| compound | symmetry | system | method | result |
|---|---|---|---|---|
| tetragonal ZnTiN2 | I-42d, tetragonal | n-type carriers | r²SCAN + SOC | absolute Seebeck coefficient S(T = 300 K) at doping level N = 1e+18 cm⁻³ -455 μV K⁻¹; absolute Seebeck coefficient S(T = 300 K) at doping level N = 1e+19 cm⁻³ -261 μV K⁻¹; absolute Seebeck coefficient S(T = 300 K) at doping level N = 1e+20 cm⁻³ -97 μV K⁻¹; absolute Seebeck coefficient S(T = 300 K) at doping level N = 1e+21 cm⁻³ -23 μV K⁻¹ |
| Ba3Gd2MoO9 | C2/c | - | r²SCAN | ΔE_hull 1 meV/atom; cohesive energy 6.15 eV/atom; mass density 6.78 g/cm³ |
| Sc2V3O8 | P-1 | - | r²SCAN+U shifted to the HSE06 gap | calculated onset–gap separation (E_onset − E_gap) 0.04 eV; direct absorption onset at α = 10 μm⁻¹ 2.07 eV; ideal PCE at 0.5 μm absorber thickness (direct transitions only) 21.7 % |
| BiSc2O2 | I4/mmm | - | r²SCAN | mass density 6.42 g/cm³; signed distance to the hull of all other phases (positive above) 22 meV/atom; cohesive energy 5.98 eV/atom; density of states at the Fermi level 0.11 per eV per atom |
| tetragonal LaCoZnGa2 | P4/mmm, tetragonal | - | r²SCAN | shear modulus 49.4 GPa; modulus of elasticity 125 GPa; ν 0.26; mass density 6.97 g/cm³; modulus of hydrostatic compression 87.9 GPa; Ranganathan–Ostoja-Starzewski anisotropy index 1.9 |
| tetragonal CaMgAu | I4/mmm, tetragonal | - | r²SCAN | T_lum (film thickness 10 nm) 36 %; hyperbolic spectral bandwidth Δ(ħω) 0.00 eV; mean imaginary part of the interband dielectric function from 800 to 2500 nm 41 |
| La2IrAu3Ga4 | P-4m2 | - | r²SCAN | per-atom electron population of the occupied Au(5d) states 9.5; centre of gravity of the occupied Au 5d states with respect to the Fermi energy -5.38 eV; per-atom electron population of the occupied Ga(4s) states 1.2; centre of gravity of the occupied Ga 4s states with respect to the Fermi energy -6.74 eV; per-atom electron population of the occupied Ga(4p) states 2.3; centre of gravity of the occupied Ga 4p states with respect to the Fermi energy -3.19 eV |
| rhombohedral NaAg2InCl6 | R3, rhombohedral | -1.5% equibiaxial strain in (0001) | r²SCAN | lowest ω_opt(Γ) (< 0 if imaginary) 41.16 1/cm; mean electronic dielectric constant ε∞ 3.377; orientationally averaged refractive index in the long-wavelength limit 1.838 |